DFT results

rev-vdW-DF2 run on InSnTe (R-3m), sheet, 2 layers finished: cleavage energy Ecl = 0.24 J m-2
PET-OMat-S+D3(BJ) (machine-learned potential) run on ordered Hf0.75Ti0.25S2 (R-3m), nanosheet, 2 monolayers finished: cleavage energy Ecl = 0.40 J m-2
r²SCAN+D3(BJ) run on NbMo2SSe5 (Cm), nanosheet, 2 monolayers finished: cleavage energy Ecl = 0.50 J m-2
PET-MAD-S 1.6+D3(BJ) (machine-learned potential) run on W2S3Se (P21/m), sheet, 1 layer finished: cleavage energy Ecl = 0.46 J m-2